Calculated properties

Formula & Symmetry & Theory & Result \\
\hline
VGeSn & Fdd2 & PBEsol & unit cell volume 403.7 Å³; number of formula units Z 8; volume per atom 16.82 Å³ \\
Pb2SnZnTe4 & Pm & PBEsol & unit cell volume (Z = 1) 289.1 Å³ \\